Q: What does r2SCAN give for tetragonal Y5Ga2As (space group I4/mcm, tetragonal)?
A: The E_above_hull is 85 meV/atom, the cohesion energy is 4.42 eV/atom, the DOS at the Fermi level is 0.65 per eV per atom, the bare Sommerfeld coefficient is 12.32 mJ/(mol K²) and the density is 5.45 g/cm3.

Q: What does r2SCAN give for monoclinic Ce4O4Se3 (space group C2/m, monoclinic)?
A: The E_above_hull is 57 meV/atom, the cohesion energy is 6.22 eV/atom, the DOS at the Fermi level is 0.74 per eV per atom, the bare Sommerfeld coefficient is 19.2 mJ/(mol K²) and the density is 6.48 g/cm3.
As measured, Ce4O4Se3 (Amm2) has a density of 6.42 g/cm³ (X-ray density).